{"compound": "C15 Ir₂Sr", "method": "r²SCAN", "states at Fermi level with spin-orbit coupling [per eV per atom]": 0.91}